NiO (P42/mmc) by DFT-PBEsol -> volume of the unit cell (4 atoms) 38.41 Å³, volume per atom 9.603 Å³
Ga2H6Ra (R3m) by PET-MAD-S 1.6+D3(BJ) (machine-learned potential) -> conventional cell volume (hexagonal axes, Z = 3) 461.4 Å³